Simulation summary

r2SCAN predicts that Ba3BiRh2O9 [P-3m1] has an unsigned on-site spin magnetic moment (Rh, w/ SOC) of 0.75 Bohr magnetons and a net spin magnetisation including spin-orbit coupling of 2.96 μB per formula unit.
r²SCAN+U predicts that rhombohedral CsBe2UCl8 [R-3] has an unsigned on-site spin magnetic moment (U, w/ SOC) of 2.63 Bohr magnetons and a net spin magnetisation including spin-orbit coupling of 2.90 μB per formula unit.
r2SCAN gives orthorhombic GdPtGe2 [Immm] an unsigned on-site spin magnetic moment (Gd, w/ SOC) of 7.06 Bohr magnetons.
r²SCAN+U predicts that triclinic LiNpO2(AsO4) [P-1] has an unsigned on-site spin magnetic moment (Np, w/ SOC) of 0.73 Bohr magnetons and a net spin magnetisation including spin-orbit coupling of 0.93 μB per formula unit.
r²SCAN+U gives tetragonal TlCeCu2F8 [I422] an unsigned on-site spin magnetic moment (Ce, w/ SOC) of 0.78 Bohr magnetons, an unsigned on-site spin magnetic moment (Cu, w/ SOC) of 0.71 Bohr magnetons and a net spin magnetisation including spin-orbit coupling of 1.01 μB per formula unit.
r2SCAN gives monoclinic Mg4IrIn [C2/c] an unsigned on-site spin magnetic moment (Ir, w/ SOC) of 0.00 Bohr magnetons.
r²SCAN+rVV10 gives rhombohedral Ta3VSe8 [R-3m] an unsigned on-site spin magnetic moment (V, w/ SOC) of 1.90 Bohr magnetons.
r²SCAN+rVV10 gives rhombohedral NaPu3Br8 [R-3m] an unsigned on-site spin magnetic moment (Pu, w/ SOC) of 5.14 Bohr magnetons and a net spin magnetisation including spin-orbit coupling of 16.58 μB per formula unit.
r2SCAN gives tetragonal Li2CaPuF8 [I-4] an unsigned on-site spin magnetic moment (Pu, w/ SOC) of 3.41 Bohr magnetons and a net spin magnetisation including spin-orbit coupling of 3.85 μB per formula unit.
r2SCAN predicts that tetragonal Fe4Ir [I4/m] has an unsigned on-site spin magnetic moment (Fe, w/ SOC) of 2.93 Bohr magnetons, an unsigned on-site spin magnetic moment (Ir, w/ SOC) of 0.75 Bohr magnetons and a net spin magnetisation including spin-orbit coupling of 11.95 μB per formula unit.
r²SCAN+U predicts that monoclinic RbPu3F10 [C2/m] has an unsigned on-site spin magnetic moment (Pu, w/ SOC) of 4.24 Bohr magnetons and a net spin magnetisation including spin-orbit coupling of 14.55 μB per formula unit.
r²SCAN+U predicts that CaNiOs2O8 [Cmmm] has an unsigned on-site spin magnetic moment (Ni, w/ SOC) of 1.67 Bohr magnetons.
r2SCAN predicts that TiFeIr2 [P4/mmm] has an unsigned on-site spin magnetic moment (Fe, w/ SOC) of 3.12 Bohr magnetons.
r2SCAN predicts that monoclinic LiAmW2O8 [P2/c] has an unsigned on-site spin magnetic moment (Am, w/ SOC) of 5.16 Bohr magnetons and a net spin magnetisation including spin-orbit coupling of 5.85 μB per formula unit.
r2SCAN gives monoclinic AgTeO4 [C2/c] an unsigned on-site spin magnetic moment (Ag, w/ SOC) of 0.38 Bohr magnetons.
r2SCAN predicts that La2CeNpN4 [P2/m] has an unsigned on-site spin magnetic moment (Ce, w/ SOC) of 0.48 Bohr magnetons and an unsigned on-site spin magnetic moment (Np, w/ SOC) of 2.57 Bohr magnetons.
r2SCAN gives orthorhombic CaNi4Ir [Cmmm] an unsigned on-site spin magnetic moment (Ni, w/ SOC) of 0.55 Bohr magnetons, an unsigned on-site spin magnetic moment (Ir, w/ SOC) of 0.34 Bohr magnetons and a net spin magnetisation including spin-orbit coupling of 2.27 μB per formula unit.
r²SCAN+rVV10 gives monoclinic MgPuI4 [P2/m] an unsigned on-site spin magnetic moment (Pu, w/ SOC) of 5.32 Bohr magnetons and a net spin magnetisation including spin-orbit coupling of 5.88 μB per formula unit.
r²SCAN+U gives BaNpHfO6 [P-31c] an unsigned on-site spin magnetic moment (Np, w/ SOC) of 0.97 Bohr magnetons and a net spin magnetisation including spin-orbit coupling of 0.94 μB per formula unit.
r2SCAN gives orthorhombic NiPt2 [Pnma] an unsigned on-site spin magnetic moment (Ni, w/ SOC) of 1.11 Bohr magnetons, an unsigned on-site spin magnetic moment (Pt, w/ SOC) of 0.27 Bohr magnetons and a net spin magnetisation including spin-orbit coupling of 1.56 μB per formula unit.
r2SCAN gives tetragonal HfFeCo2B [P4/mmm] an unsigned on-site spin magnetic moment (Hf, w/ SOC) of 0.19 Bohr magnetons, an unsigned on-site spin magnetic moment (Fe, w/ SOC) of 1.08 Bohr magnetons, an unsigned on-site spin magnetic moment (Co, w/ SOC) of 0.44 Bohr magnetons and a net spin magnetisation including spin-orbit coupling of 1.41 μB per formula unit.
r²SCAN+U+rVV10 predicts that trigonal TlNiCrCl6 [P312] has an unsigned on-site spin magnetic moment (Ni, w/ SOC) of 1.67 Bohr magnetons and an unsigned on-site spin magnetic moment (Cr, w/ SOC) of 2.74 Bohr magnetons.
r2SCAN predicts that Hf4CoCuAs2 [Pm] has an unsigned on-site spin magnetic moment (Co, w/ SOC) of 0.80 Bohr magnetons.